Q: What does r2SCAN give for C on O's site next to W on Hf's site in monoclinic HfO2 in P21/c (remark: the host may rearrange around C_O–W_Hf(+8); C_O–W_Hf(+8) may not be converged; the host may rearrange around C_O–W_Hf(+7); C_O–W_Hf(+7) may not be converged; C_O–W_Hf can rearrange into a lower defect)?
A: The (+8/+7) level relative to the valence band maximum is 0.88 eV.

Q: What does PBE0 give for the La_{Hf}–Si_{Hf} complex in ordered Hf0.5Zr0.5O2 in Pc (ordered mixed crystal) (remark: La_Hf–Si_Hf(-1) can rearrange into a lower defect; some electrons of La_Hf–Si_Hf(-3) may be the host's own)?
A: The (-1/-3) level relative to the valence band maximum is 5.64 eV.

Q: What does HSE06 give for the Ga_{Al}–Mg_{Al} complex in α-aluminum oxide in R-3c (remark: some electrons of Ga_Al–Mg_Al(-3) may be the host's own)?
A: The (-1/-3) level relative to the valence band maximum is 7.86 eV and the (-1/-3) level's depth below the conduction band minimum is 0.24 eV.

Task: estimate the HSE06 result for Bi_{i} in BiSbTe3 in R3m (remark: further charges may be stable).
Answer: (+3/+2) level relative to the valence band maximum 0.64 eV, (+3/+2) level's depth below the conduction band minimum 0.00 eV, (+2/+1) level relative to the valence band maximum 0.64 eV, (+2/+1) level's depth below the conduction band minimum 0.00 eV, (+1/0) level relative to the valence band maximum 0.64 eV and (+1/0) level's depth below the conduction band minimum 0.00 eV

Q: What does r2SCAN with HSE06 band edges give for F on O's site in BiZnO3 in R3 (site 9b at 0.03 0.62 0.05) (remark: further charges may be stable)?
A: The (+1/-1) level relative to the valence band maximum is 0.93 eV and the (+1/-1) level's depth below the conduction band minimum is 0.54 eV.

Task: estimate the HSE06 result for N_{S} in Ag2InGaS4 in I-4.
Answer: (0/-1) level relative to the valence band maximum 0.61 eV and (0/-1) level's depth below the conduction band minimum 1.22 eV

Task: estimate the r2SCAN with HSE06 band edges result for V_{Mg} in Mg8B5N10I in Imma (crystallographic site 8i, (x, y, z) = (0.2, 0.25, 0.03)).
Answer: (-1/-2) level relative to the valence band maximum 2.31 eV and (-1/-2) level's depth below the conduction band minimum 1.62 eV

Task: estimate the DD-RSH-CAM result for interstitial H in GaAl3As4 in P-43m.
Answer: (+1/-1) level relative to the valence band maximum 1.21 eV and (+1/-1) level's depth below the conduction band minimum 0.90 eV

Q: What does HSE06 give for N_{Se} in In2Te2Se in Cc?
A: The (+2/+1) level relative to the valence band maximum is 0.32 eV, the (+2/+1) level's depth below the conduction band minimum is 1.36 eV, the (+1/0) level relative to the valence band maximum is 0.62 eV, the (+1/0) level's depth below the conduction band minimum is 1.06 eV, the (0/-1) level relative to the valence band maximum is 0.75 eV and the (0/-1) level's depth below the conduction band minimum is 0.93 eV.

Task: estimate the r2SCAN with HSE06 band edges result for In_{Cd} in Cd2P6O17 in P21/c (remark: By its imaginary polar vibration the perfect crystal would distort at 0 K, and these numbers are for the undistorted form).
Answer: (+1/-1) level relative to the valence band maximum 4.90 eV and (+1/-1) level's depth below the conduction band minimum 1.54 eV

Task: estimate the r2SCAN with HSE06 band edges result for C_{N} in Mg2VN3 in Cmc21 (4a position with (x, y, z) = (0, 0.36, 0.13)).
Answer: (0/-1) level relative to the valence band maximum 1.34 eV and (0/-1) level's depth below the conduction band minimum 1.71 eV

Q: What does r2SCAN with HSE06 band edges give for Al on Mg's site in BaMgO2 in Cmcm?
A: The (+1/0) level relative to the valence band maximum is 4.66 eV and the (+1/0) level's depth below the conduction band minimum is 0.03 eV.

Task: estimate the DD-RSH-CAM result for Al_{Ti} in rutile titanium dioxide in P42/mnm.
Answer: (0/-1) level relative to the valence band maximum 1.00 eV and (0/-1) level's depth below the conduction band minimum 3.07 eV

Q: What does HSE06 give for V_{Se} in Al2GeSe in I-42d (remark: further charges may be stable)?
A: The (+2/0) level relative to the valence band maximum is 0.65 eV, the (+2/0) level's depth below the conduction band minimum is 1.16 eV, the (0/-2) level relative to the valence band maximum is 1.32 eV and the (0/-2) level's depth below the conduction band minimum is 0.49 eV.

Q: What does r2SCAN with HSE06 band edges give for N_{O} in Cu2GaAlO4 in P-3m1 (Wyckoff position 2d (1/3, 2/3, 0.09)) (remark: further charges may be stable)?
A: The (0/-1) level relative to the valence band maximum is 0.70 eV and the (0/-1) level's depth below the conduction band minimum is 2.19 eV.

Task: estimate the HSE06 result for Ge_{Y} in Y3CuGeS7 in P63.
Answer: (0/-1) level relative to the valence band maximum 0.53 eV and (0/-1) level's depth below the conduction band minimum 2.33 eV

Q: What does r2SCAN+rVV10 with HSE06 band edges give for interstitial Te in ZnBeTe2 in Pmn21 (remark: further charges may be stable)?
A: The (+1/0) level relative to the valence band maximum is 0.30 eV, the (+1/0) level's depth below the conduction band minimum is 2.32 eV, the (0/-2) level relative to the valence band maximum is 2.28 eV and the (0/-2) level's depth below the conduction band minimum is 0.34 eV.

Q: What does r2SCAN with HSE06 band edges give for Mn_{Mg} in forsterite (magnesium orthosilicate) in Pnma (4c site (0.22, 0.25, 0.49))?
A: The (+2/+1) level relative to the valence band maximum is 1.44 eV, the (+2/+1) level's depth below the conduction band minimum is 5.26 eV, the (+1/0) level relative to the valence band maximum is 2.61 eV and the (+1/0) level's depth below the conduction band minimum is 4.08 eV.

Task: estimate the r2SCAN with HSE06 band edges result for Li_{Mg} in Sr3Mg2Cu2As4 in P-3m1.
Answer: (0/-1) level relative to the valence band maximum 0.02 eV and (0/-1) level's depth below the conduction band minimum 0.98 eV

Task: estimate the HSE06 result for F_{i} in gallium fluoride in R-3c.
Answer: (+1/0) level relative to the valence band maximum 1.52 eV, (+1/0) level's depth below the conduction band minimum 6.23 eV, (0/-1) level relative to the valence band maximum 3.82 eV and (0/-1) level's depth below the conduction band minimum 3.93 eV

Q: What does HSE06 give for N_{O} in o'-diphosphorus pentoxide (4c site (0.23, 0.25, 0.01))?
A: The (0/-1) level relative to the valence band maximum is 2.12 eV and the (0/-1) level's depth below the conduction band minimum is 5.31 eV.

Task: estimate the r2SCAN with HSE06 band edges result for Ti on Y's site in orthorhombic YF3 in Pnma (remark: further charges may be stable).
Answer: (+1/0) level relative to the valence band maximum 4.64 eV, (+1/0) level's depth below the conduction band minimum 5.62 eV, (0/-1) level relative to the valence band maximum 7.07 eV and (0/-1) level's depth below the conduction band minimum 3.19 eV

Task: estimate the DD-RSH-CAM result for Si_{P} in β-zinc diphosphide (Wyckoff position 4e at (0.08, 0.74, 0.89)).
Answer: (+1/0) level relative to the valence band maximum 0.38 eV, (+1/0) level's depth below the conduction band minimum 1.08 eV, (0/-1) level relative to the valence band maximum 0.99 eV and (0/-1) level's depth below the conduction band minimum 0.47 eV

Task: estimate the HSE06 result for vanadium at the uranium position in PbUO2(SeO3)2 in Pmc21.
Answer: (+1/-1) level relative to the valence band maximum 0.77 eV and (+1/-1) level's depth below the conduction band minimum 2.78 eV